Within LDA, LiAlI4 [I-4, tetragonal] is found to have a magnetic moment per formula unit of 0.00 μB.

Within r2SCAN, Tl2CaO4 [Cmcm, orthorhombic] is found to have a magnetic moment per formula unit of 0.00 μB.

Within r2SCAN, TiRhSi [Pnma] is found to have a magnetic moment per formula unit of 0.1 μB.

Within r2SCAN, Lu2TeO6 [P4_2/mnm, tetragonal] is found to have a magnetic moment per formula unit of 0.00 μB.

Within r2SCAN, LiBiF4 [I41/a] is found to have a magnetic moment per formula unit of 0.00 μB.

Within optPBE-vdW, Co4PdPt4Ni4 [I4/m] (remark: another spin order may be lower) is found to have a magnetic moment per formula unit of 11.60 μB.

TaMnRu2 [P4/mmm, tetragonal] was studied in HSE06 (remark: other calculations of this phase find no net moment), where its magnetic moment per formula unit equals 4.02 μB.

Within HISS, PuSi [F-43m, cubic] (remark: not the ground state) is found to have a magnetic moment per formula unit of 4.02 μB.

Within r2SCAN, YIrP [P-6m2] is found to have a magnetic moment per formula unit of 0.00 μB.

Within PBEsol, VAu3 [P6_3/mmc, hexagonal] (remark: not the ground state) is found to have a magnetic moment per formula unit of 2.51 μB.

Cs2HfGe3O9 [P2_12_12_1, orthorhombic] was studied in r2SCANh, where its magnetic moment per formula unit equals 0.00 μB.

Sc3InCN [P-3m1, trigonal] was studied in r2SCAN, where its magnetic moment per formula unit equals 0.2 μB.

Within r2SCAN+U, Ti2VO6 [Pnnm, orthorhombic] is found to have a magnetic moment per formula unit of 0.00 μB.

Rh8H7 [Fm-3m, cubic] was studied in PBEsol, where its magnetic moment per formula unit equals 0.00 μB.

TlPuO3(SeO3) [P1, triclinic] was studied in r2SCAN+U, where its magnetic moment per formula unit equals 0.00 μB.

CaReB4 [Pbam, orthorhombic] was studied in r2SCAN, where its magnetic moment per formula unit equals 0.00 μB.